Task: estimate the r2SCAN+D3(BJ) result for C<sub>7</sub>H<sub>8</sub>N<sub>2</sub>O<sub>2</sub> [Cc].
Answer: volume of the conventional unit cell 670.7 Å³ and number of atoms in the cell 76

Q: What does r2SCAN+U give for Li2CoSiO4 [I-42m]?
A: The volume of the conventional unit cell (Z = 2) is 161.6 Å³ and the volume per atom is 10.10 Å³.

Task: estimate the LDA result for Al<sub>4</sub>InSb<sub>5</sub> [I-4m2].
Answer: volume of the conventional unit cell 587.6 Å³ and number of formula units Z 2

Q: What does MACE-MPA-0 (machine-learned potential) give for Cu2GeTeSe2 [Cmc21]?
A: The volume of the conventional unit cell is 576.9 Å³ and the number of atoms in the cell is 24.

Q: What does SevenNet-l3i5 (machine-learned potential) give for Ba2SrNb3O9 [Cmmm]?
A: The volume of the conventional unit cell (30 atoms) is 423.9 Å³ and the volume per atom is 14.13 Å³.

Task: estimate the GGA-PBE result for IrRu [P-6m2].
Answer: volume of the conventional unit cell 28.28 Å³, number of atoms in the cell 2 and volume per atom 14.14 Å³

Task: estimate the r²SCAN result for MgCdS2 [Pmmn].
Answer: volume of the conventional unit cell 152.2 Å³ and number of formula units Z 2

Q: What does vdW-DF3-opt2 give for SbTeBr [P2<sub>1</sub>/m]?
A: The volume of the conventional unit cell is 202.5 Å³ and the number of atoms in the cell is 6.

Q: What does MS0 give for YZrGe [P4/nmm]?
A: The volume of the conventional unit cell is 138.9 Å³ and the number of formula units Z is 2.

Task: estimate the r2SCAN+SOC result for ordered Zn<sub>0.5</sub>Hg<sub>0.5</sub>S<sub>0.5</sub>Te<sub>0.5</sub> [Pmm2].
Answer: volume of the conventional unit cell (8 atoms) 213.6 Å³

Task: estimate the PET-MAD-S 1.6+D3(BJ) (machine-learned potential) result for monoclinic AlCl3 [C2/m].
Answer: volume of the conventional unit cell (Z = 4) 353.3 Å³

Task: estimate the SG4 result for Cu3P [P6322].
Answer: volume of the conventional unit cell (8 atoms) 109.1 Å³ and volume per atom 13.63 Å³

Task: estimate the r²SCAN result for Li2FeAuAs2 [P-4m2].
Answer: volume of the conventional unit cell 107.2 Å³ and number of formula units Z 1

Task: estimate the r²SCAN result for Ni<sub>2</sub>MgLa<sub>2</sub> [P4/mbm].
Answer: volume of the conventional unit cell (10 atoms) 226.5 Å³

Task: estimate the LDA result for IrZrSb [P-42m].
Answer: volume of the conventional unit cell (Z = 4) 252.0 Å³

Q: What does r2SCAN+rVV10 give for CaZrBi2 [P-3m1]?
A: The volume of the conventional unit cell is 120.4 Å³ and the number of formula units Z is 1.